Computed values

CoRhMnGe (space group F$\bar{4}$3m, no. 216), +1% uniaxial strain along [111] | r2SCAN meta-GGA | uniaxial stress σ (positive in tension): 2.618 GPa